B2 ClCs, geometry optimized at the r²SCAN+rVV10 level
functional: r2SCAN with spin-orbit coupling, by independent particles and with the shift to HSE06's gap, at 589 nm
refractive index: 1.70
birefringence: 0.000
experiment: refractive index = 1.6523 (ClCs type, at 486 nm)

pyrochlore Hf$_2$La$_2$O$_7$
functional: PBEsol, of the electrons alone, at long wavelengths
refractive index: 2.169
birefringence: 0.000

α-quartz O$_2$Si [P3$_2$21]
functional: r2SCAN, of the electrons alone, at long wavelengths
refractive index: 1.556
birefringence: 0.010
experiment: refractive index = 1.553 (quartz, at 589.3 nm, 293 K), size of the birefringence = 0.009 (quartz, amethyst quartz)

monoclinic CdLa$_2$O$_9$Ti$_2$Zn [P2$_1$/c]
functional: HSE06, of the electrons alone, at long wavelengths
refractive index: 2.214
birefringence: 0.021